Simulation summary

Na<sub>4</sub>Sn<sub>2</sub>Si<sub>3</sub>O<sub>12</sub> in R-3c by r2SCAN → Na RMS displacement per axis at 0 K 0.073 Å, Sn RMS displacement per axis at 0 K 0.030 Å, Si RMS displacement per axis at 0 K 0.040 Å, O RMS displacement per axis at 0 K 0.062 Å
CaLa<sub>2</sub>Si<sub>2</sub>S<sub>2</sub> in R-3m by linear response in r²SCAN → EPC constant λ calculated with r2SCAN 0.47
Sr<sub>2</sub>AlNbO<sub>6</sub> in Fm-3m, +1.6% uniaxial deformation along [110] by DD-PBE0 → computed smallest valence-to-conduction band gap at the same k-point 5.075 eV
Ba<sub>3</sub>CeVS<sub>6</sub> in R-3c by r²SCAN+rVV10 → net magnetization 0.27 μ_B/atom
CaBiO3 in R3, at 10 GPa by r²SCAN+D3(BJ)-ATM → wavenumber of the lowest-lying optical phonon at the Brillouin zone centre (negative if imaginary) 115.8 cm-1, orientationally averaged electronic relative permittivity ε<sub>r</sub>,∞ 4.747, static refractive index n(0) averaged over directions 2.179
Ba<sub>4</sub>GaSbO<sub>8</sub> in Cmmm by HSE06 → computed minimum direct band gap 4.34 eV, computed band gap with SOC 4.34 eV, computed direct band gap with SOC 4.34 eV
CdMnO<sub>3</sub> in R-3 by r²SCAN with spin–orbit coupling → anisotropy constant K -0.064 MJ/m³, MCA energy -0.022 meV per magnetic atom, spin magnetisation 0.62 T
HfZr<sub>3</sub>C<sub>2</sub>As<sub>2</sub> in P3m1 by r2SCAN → formation energy -1.17 eV atom⁻¹
MgWO4 in C2/c, at 300 K by r²SCAN+rVV10 → κ<sub>L</sub> ∥ a (within one 100 nm grain) 5.2 W/(m·K), lattice thermal conductivity κ<sub>L</sub> of an individual 100 nm crystallite along the b axis 1.2 W/(m·K), single-grain lattice thermal conductivity κ<sub>l</sub> (c axis, 100 nm grain) 5.7 W/(m·K)
CsNdS2 in P63/mmc, +1.5% biaxial strain in the (0001) plane by r2SCAN → mean atomic volume 31.8 Å^3/atom
C<sub>2</sub>H<sub>6</sub>KNO<sub>4</sub>S<sub>2</sub> in P2<sub>1</sub>/c by r²SCAN+rVV10 → average Bader volume per K atom 20.2 Å³, average Bader volume per C atom 10.9 Å³, average Bader volume per O atom 17.9 Å³, average Bader volume per N atom 16.0 Å³, average Bader volume per H atom 5.6 Å³, average Bader volume per S atom 5.5 Å³
RuTeSe in P213 by r2SCAN → formation energy -0.45 eV atom⁻¹
V<sub>4</sub>Au<sub>2</sub>CN in P-3m1 by r2SCAN → average interband ε₂ between 800 and 2500 nm 42
Ba10CuRu4O20 in I4/m by r²SCAN+U → EFG tensor eigenvalue V<sub>zz</sub> for Cu 17.3 ×10²¹ V/m², Cu quadrupolar asymmetry parameter η<sub>Q</sub> 0.19, abs(C<sub>Q</sub>) for Cu 91.8 MHz, highest ν<sub>NQR</sub>(Cu) 46.2 MHz, EFG tensor eigenvalue V<sub>zz</sub> for Ru -6.97 ×10²¹ V/m², Ru quadrupolar asymmetry parameter η<sub>Q</sub> 0.91
Sr<sub>2</sub>CdPd<sub>4</sub>Sb<sub>3</sub> in P-4m2 by AM05 (remark: doubtful) → DOS within ~0.2 eV of E<sub>F</sub> 0.416 states/eV per atom
Sc4Sb3Se in Cmmm by vdW-DF3-opt2 → computed electronic band gap 0.00 eV
TiW<sub>4</sub>Si<sub>10</sub> in I4/mmm by r2SCAN → density of electronic states at ε<sub>F</sub> 0.17 per eV per atom
Cu2MoBr6 in C2/m by r²SCAN+U+rVV10 → EFG tensor eigenvalue V<sub>zz</sub> for Cu -3.10 ×10²¹ V/m², Cu quadrupolar asymmetry parameter η<sub>Q</sub> 0.98, abs(C<sub>Q</sub>) for Cu 16.5 MHz, highest ν<sub>NQR</sub>(Cu) 9.46 MHz, EFG tensor eigenvalue V<sub>zz</sub> for Mo -0.59 ×10²¹ V/m², Mo quadrupolar asymmetry parameter η<sub>Q</sub> 0.82
Ga<sub>3</sub>BP<sub>4</sub> in P-4m2 by PBEsol → m<sub>e</sub>* 0.32 m_0
K<sub>5</sub>PaSe<sub>5</sub> in C2/m by r²SCAN+rVV10 → electron effective mass along b 22 m_0
Ag<sub>3</sub>InGa<sub>9</sub> in C2/m by r2SCAN → L* 94, CIE 1976 a* coordinate 0.00, b* value 1, C* 1
CdAlAsSe(11-20) in R3m by HSE06, as a correction to r²SCAN+rVV10 → surface IP (HSE06) 5.93 eV, surface EA (HSE06) 3.77 eV
cubic zinc sulfide (100) on a Ba<sub>3</sub>GeO (010) substrate by r²SCAN+rVV10 → work of separation W<sub>sep</sub> 1.32 J/m^2, shortest film–substrate distance 1.88 Å
InS in R3m by r²SCAN with spin–orbit coupling → intrinsic σ/τ along the a axis at 900 K 0.0016 ×10¹⁸ per Ω m s, undoped electrical conductivity over relaxation time along the c axis at 900 K 0.0033 ×10¹⁸ per Ω m s
Ni<sub>2</sub>PtAl<sub>3</sub> in P-3m1 by r2SCAN → elastic stiffness constant C<sub>11</sub> 306 GPa, elastic stiffness constant C<sub>12</sub> 138 GPa, elastic stiffness constant C<sub>13</sub> 112 GPa, elastic stiffness constant C<sub>33</sub> 334 GPa, elastic stiffness constant C<sub>44</sub> 54.4 GPa, elastic stiffness constant C<sub>14</sub> 43.3 GPa
Tb<sub>2</sub>Ni<sub>3</sub>Si<sub>5</sub> in Ibam by r2SCAN (remark: 4f moments left out) → net magnetization 0.00 μ_B/atom
PdCu<sub>4</sub>Au<sub>3</sub> in Pmma by r2SCAN → formation energy -0.09 eV atom⁻¹
beryllium oxide (0001)A on an indium niobate (010) substrate by r²SCAN+rVV10 → work of separation W<sub>sep</sub> 2.18 J/m^2, shortest film–substrate distance 1.57 Å, interfacial dipole shift -0.50 eV
Sc<sub>2</sub>NiPd in Fm-3m by r2SCAN → interband part of Im ε(ω) at a photon energy of 0.5 eV 5.7, interband part of Im ε(ω) at a photon energy of 0.75 eV 11, interband part of Im ε(ω) at a photon energy of 1 eV 12, interband part of Im ε(ω) at a photon energy of 1.25 eV 9.5, interband part of Im ε(ω) at a photon energy of 1.5 eV 6.9, interband part of Im ε(ω) at a photon energy of 2 eV 7.5
NiGeF<sub>6</sub> in P-31c, temp. 600 K by r²SCAN+U → 50% thermal conductivity accumulation frequency at 100 nm grain size 78 cm-1, 90% thermal conductivity accumulation frequency at 100 nm grain size 205 cm-1
Zr3Sn in Cmcm, on the lattice of Ti3Sn by PBEsol → DOS within ~0.2 eV of E<sub>F</sub> 0.598 states/eV per atom
Y<sub>2</sub>PdTe in R-3m by r2SCAN → DOS within ~0.2 eV of E<sub>F</sub> 0.623 states/eV per atom, average Fermi velocity 3.322 10⁵ m/s, direction-averaged ω<sub>p</sub> 2.887 eV, ab-plane unscreened plasma frequency 2.744 eV, ħω_p,c 3.154 eV, mean ρ<sub>0</sub> × λ over crystal directions 24.23 10⁻¹⁶ Ω m²